Computed values

AlGe3Si6 (space group I-4m2, #119) was studied in GGA-PBEsol, where its thermal pressure coefficient at 300 K (PBEsol) equals 0.63 MPa/K.
orthorhombic CaHfO3 was studied in GGA-PBEsol, where its thermal pressure coefficient at 300 K (PBEsol) equals 4.04 MPa/K.
Within GGA-PBEsol, SrAlSi (space group P-6m2, #187) is found to have a thermal pressure coefficient at 300 K (PBEsol) of 2.13 MPa/K.